DFT results

Ag₂MgSnS₄ (No. 82) was studied in r²SCAN, where its mean linear thermal expansion at 300 K equals 5.7 ppm/K, its mean linear thermal expansion from 300 to 1000 K equals 6.5 ppm/K, its fully quasi harmonic thermal expansion at 300 K equals 5.9 ppm/K, its mean Gruneisen parameter at 300 K equals 0.60, its thermal pressure at 300 K equals 0.95 MPa/K and its zero point swelling equals 0.51 % of volume.